| formula | space group | system | method | result |
|---|---|---|---|---|
| SrMg2N2 | P-3m1, No. 164 | uniaxial strain ε = +1.5% along [1-100] | r2SCAN | computed smallest direct gap 2.365 eV |
| Sc5YO9 | P31m, No. 157 | - | PBEsol | formation energy -3.53 eV/atom |